{"formula": "In3ScTi3", "sg": "P63/m", "xc": "r2SCAN", "calculated Eg [eV]": 0.0}
{"formula": "CdCsRbSnTe4", "sg": "Fdd2", "xc": "r2SCAN+rVV10", "density [g cm⁻³]": 4.85, "energy relative to competing phases [meV/atom]": 37, "E_coh per atom [eV/atom]": 2.83}